When CrB-type ScSi (-2% strain applied along the [010] axis) is calculated with DFT-PBEsol, the lowest optical phonon at the zone centre (negative if imaginary) is 193.7 cm⁻¹. When SnGe2SiO8 in Immm is calculated with DFT (r2SCAN), the lowest optical phonon at the zone centre (negative if imaginary) is 30.01 cm⁻¹.